First-principles data

We ran MACE-MPA-0+D3(BJ) (machine-learned potential) on monoclinic AuCu₇O₄ (space group P2/m) and found that its unit-cell volume is 158.4 Å³ and its number of atoms in the cell is 12.
When trigonal RhAgCu (space group P3m1) is calculated with DFT-PBEsol, the unit-cell volume is 41.65 Å³ and the number of atoms in the cell is 3.
When SnSi3O8 (space group P3m1) is calculated with DFT-PBEsol, the unit-cell volume is 234.0 Å³, the number of formula units Z is 1 and the volume per atom is 19.50 Å³.
We ran hybrid DFT (HSE06) on cubic Rb₂PoBr₆ (space group Fm3̄m) and found that its unit-cell volume is 1369 Å³ and its number of formula units Z is 4.
When triclinic CuAl₇ (space group P1̄) is calculated with DFT-PBEsol, the unit-cell volume is 123.7 Å³, the number of atoms in the cell is 8 and the volume per atom is 15.46 Å³.
We ran hybrid DFT (HSE06) on MgB2C2 (space group Cmce) and found that its unit-cell volume is 758.4 Å³ and its number of formula units Z is 16.
When tetragonal CaP₂O₄ (space group I4/mmm) is calculated with DFT (r2SCAN), the unit-cell volume (14 atoms) is 166.7 Å³.
We ran DFT (r2SCAN) on palmierite-type Pb₃V₂O₈ and found that its unit-cell volume (hexagonal axes) is 566.3 Å³ and its number of atoms in the cell is 39.
We ran DFT (r2SCAN) on orthorhombic ZrHf₃CN₃ (space group Amm2) and found that its unit-cell volume is 191.2 Å³, its number of atoms in the cell is 16 and its volume per atom is 11.95 Å³.
When monoclinic Ba₃PdAg₃ (space group C2/m) is calculated with DFT (r2SCAN), the unit-cell volume is 912.5 Å³ and the number of formula units Z is 4.
When tetragonal TaAsO₅ (space group P4/nmm) is calculated with DFT-PBEsol, the unit-cell volume is 178.8 Å³, the number of formula units Z is 2 and the volume per atom is 12.77 Å³.
When hexagonal Re₂Si (space group P6₃/mmc) is calculated with DFT (r2SCAN), the unit-cell volume (6 atoms) is 84.60 Å³.
When InGaSSe (space group P-6m2) is calculated with r2SCAN+D3(BJ), the unit-cell volume is 204.2 Å³ and the number of formula units Z is 2.
When cubic ThHg (space group Pm3̄m) is calculated with r2SCAN+rVV10, the unit-cell volume is 54.94 Å³, the number of formula units Z is 1 and the volume per atom is 27.47 Å³.
When half-Heusler ZrIrAs is calculated with DFT (r2SCAN), the unit-cell volume (Z = 4) is 229.6 Å³.
We ran r2SCAN+U on rhombohedral SrMn₄(PO₄)₆ (space group R3̄) and found that its unit-cell volume (hexagonal axes) is 1237 Å³ and its number of formula units Z is 3.
When tetragonal Ca₄In₂O (space group I4₁/amd) is calculated with MACE-MPA-0 (machine-learned potential), the unit-cell volume (28 atoms) is 693.8 Å³.
We ran r2SCAN+U on triclinic Ag₂NiTeO₆ (space group P1̄) and found that its unit-cell volume (Z = 2) is 239.0 Å³.
We ran r2SCAN+rVV10 on trigonal CsZnPuCl₆ (space group P312) and found that its unit-cell volume (9 atoms) is 301.6 Å³ and its volume per atom is 33.51 Å³.
We ran DFT (r2SCAN) on orthorhombic Cs₂ZnGe₃Se₈ (space group P2₁2₁2₁) and found that its unit-cell volume is 1783 Å³ and its number of atoms in the cell is 56.
When tetragonal RbTlAt₄ (space group I4mm) is calculated with r2SCAN+rVV10, the unit-cell volume is 571.4 Å³, the number of formula units Z is 2 and the volume per atom is 47.62 Å³.
We ran DFT-PBEsol on ε-Ag₃Sn and found that its unit-cell volume is 144.0 Å³ and its number of atoms in the cell is 8.
When hexagonal CaLiAs (space group P6̄m2) is calculated with DFT (LDA), the unit-cell volume (3 atoms) is 60.55 Å³.
When wulfenite (PbMoO4) (space group I41/a) is calculated with r2SCAN+rVV10, the unit-cell volume (24 atoms) is 353.5 Å³.